r2SCAN run on B1 La1 Pt3 (Imma, orthorhombic) finished: cell volume per atom = 18.0 Å³ per atom
r2SCAN+U run on Co1 O6 Pt1 Sn1 (P4_2nm, tetragonal) finished: stiffness coefficient c11 = 263 GPa, stiffness coefficient c12 = 201 GPa, stiffness coefficient c13 = 159 GPa, stiffness coefficient c33 = 422 GPa, stiffness coefficient c44 = 95.1 GPa, stiffness coefficient c66 = 174 GPa
r2SCAN+rVV10 run on amorphous Ga95In5 oxide (remark: a learned potential made the glass) finished: specific heat capacity in the harmonic approximation at 500 K = 0.574 J/(g K), specific heat capacity in the harmonic approximation at 600 K = 0.595 J/(g K)
HSE06 run on TiNbMoAl (P4mm) finished: ΔE_f = -0.34 eV/atom
r2SCAN run on Al1 In1 O6 Te1 (P-31c, trigonal) finished: m* of holes parallel to the (001) plane = 16 m0, hole effective mass along [001] = 3.6 m0
r2SCAN run on Sc3CoIn2 (P4/mmm) (remark: metallic, and in good metals electrons carry most of the heat) finished: B/G = 1.77, longitudinal sound velocity = 4.92 km/s, transverse wave speed c_T = 2.79 km/s, Debye-averaged speed of sound = 3.11 km/s, T_Debye = 340 K, amorphous limit of the lattice thermal conductivity = 0.79 W/(m·K)
r2SCAN run on Li4Be3(PO4)3Cl sodalite finished: highest longitudinal-optic (LO) polar mode frequency = 1157 cm⁻¹
PBEsol+DMFT run on Mn2 Zn3 Zr1 (P4/mmm, tetragonal) finished: largest local d moment surviving at long times in the paramagnet = 3.330 μB, max. instantaneous d moment = 3.492 μB
r2SCAN+rVV10 run on Bi1 P2 Rb1 S6 (P2_1, monoclinic) finished: energy offset between the first and second valence bands = 0.00 eV
r2SCAN+rVV10 run on MgSn2Sb2 (Cmc21) finished: electronic density of states N(E_F) with SO coupling = 0.22 per eV per atom
r2SCAN run on C2 In1 Sn1 Ta4 (P-6m2, hexagonal) finished: ρλ along the worst axis = 59.5 ×10⁻¹⁶ Ω m²
r2SCAN with spin–orbit coupling run on Hf4FeCo2 (R-3m) finished: Co orbital magnetic moment (spin quantization axis along a) = 0.043 μB
r2SCAN+rVV10 run on Br5 Fr2 Sc1 (P4/mmm, tetragonal) finished: E_above_hull = 36 meV atom⁻¹, ρ_calc = 4.60 g/cm³, formation energy E_f calculated with spin–orbit coupling (SOC) = -2.011 eV/atom
r2SCAN+rVV10 run on Br7 K1 Sn2 Tl2 (Imm2, orthorhombic) finished: electron effective mass = 0.77 m0
HSE06 run on Ca1 F8 Na2 U1 (I-4m2, tetragonal) finished: calculated smallest direct gap = 3.52 eV
r2SCAN+U run on NixSn1−xO (x = 0.938) (Fm-3m, cubic), statistically disordered mixed crystal finished: mean magnitude of m_s(Ni) inside atomic spheres = 1.65 μB